Calculated properties

Q: What does r²SCAN give for Ca3Si4 in P-4m2, tetragonal?
A: The cell volume V (7 atoms) is 154.3 Å³.